Calculated properties

formula, system, functional, RPBE adsorption energy of C [eV]
cubic zirconium(III) nitride, (100)-oriented surface, RPBE, 2.72